DFT results

| compound | space group | case | functional | remark | result |
|---|---|---|---|---|---|
| plumboselite (Pb3SeO5) | - | 2D slab, 2L | rVV10 | - | cleavage energy 0.72 J m-2 |
| RuAl2 | Pnma | - | r2SCAN meta-GGA | - | K0 178 GPa |
| Pt2CuZn | I4/mmm | - | r2SCAN meta-GGA | - | elastic constant C11 282 GPa; elastic constant C12 169 GPa; elastic constant C13 184 GPa; elastic constant C33 220 GPa; elastic constant C44 93.8 GPa; elastic constant C66 100 GPa |
| Ni8Zn2As | No. 71 | - | r2SCAN meta-GGA | - | ħω_p 2.74 eV; Fermi-surface rms average of vF 2.11 ×10⁵ m/s; interconnect figure of merit ρλ 15.9 ×10⁻¹⁶ Ω m²; minimum plasma energy ħω_p 2.54 eV; maximum plasma frequency 2.83 eV; product of bulk resistivity and mean free path (ρ0λ) along the optimal axis 13.8 ×10⁻¹⁶ Ω m² |
| Sc2SbTe | No. 160 | - | SCAN+rVV10 | - | volume per atom 25.4 Å³ per atom |
| SrCaY4S8 | R3m | at 300 K | r2SCAN+rVV10 | - | cubic force at classical thermal amplitudes (% of harmonic) 19; 4ph percentage of the scattering rate of heat-carrying modes 6; percentage of lattice thermal conductivity from wave-like tunnelling 5 |
| BiMnS2Br | C2/m | - | r2SCAN meta-GGA | - | Bi phonon band center 75 cm⁻¹; Mn phonon band center 129 cm⁻¹; S phonon band center 225 cm⁻¹; Br phonon band center 98 cm⁻¹ |
| Ba2Zn3In4Al | P-4m2 | - | r2SCAN meta-GGA | - | main component Vzz of the EFG tensor at Ba 3.82 ×10²¹ V/m²; electric field gradient asymmetry η at the barium nucleus 0.40; Ba quadrupolar coupling magnitude 21.8 MHz; maximum barium nuclear quadrupole resonance (NQR) frequency 11.2 MHz; main component Vzz of the EFG tensor at Al -1.70 ×10²¹ V/m²; electric field gradient asymmetry η at the aluminum nucleus 0.00 |
| CuFeAlO4 | No. 4 | - | r2SCAN+U | - | K0 200 GPa |
| Ba6Ag16N | No. 229 | - | r2SCAN meta-GGA | - | spectral reflectance R(λ) at 450 nm 49 %; spectral reflectance R(λ) at 550 nm 52 %; spectral reflectance R(λ) at 633 nm 59 %; spectral reflectance R(λ) at 650 nm 59 % |
| amorphous 31.2Al2O3·42GeO2·13.8P2O5·13SiO2 | - | - | r2SCAN+rVV10 | a learned potential made the glass | mass density 3.069 g cm⁻³; elastic modulus 74.489 GPa; mean cation coordination number 4.181; average bond length d_avg 1.716 Å; formation energy per atom -2.550 eV per atom |
| TaOI2 | C2/m | - | r2SCAN+rVV10 | - | Ta RMS displacement per axis at 0 K 0.030 Å; O RMS displacement per axis at 0 K 0.060 Å; I RMS displacement per axis at 0 K 0.039 Å |
| CaAu4Al2 | No. 139 | - | r2SCAN meta-GGA | - | Au 5d orbital occupancy per atom 9.7; occupied Au 5d band centre relative to EF -5.20 eV; Al 3p orbital occupancy per atom 2.6; occupied Al 3p band centre relative to EF -4.23 eV |
| CdSb | No. 61 | - | vdW-DF-cx | - | K0 46 GPa |
| Na2Er2B2TeO10 | P21/c | (100) surface | r2SCAN meta-GGA | - | E_surf 0.93 J m-2 |
| hexagonal GdInO3 (11-20) contacted by orthorhombic Cu3Sn (021) | - | - | r2SCAN+rVV10 with HSE06 band edges | this method failed a lab check: a barrier's change between two metals on one substrate; 4f levels left out | n-type barrier height 0.208 eV; p-type barrier height 3.33 eV |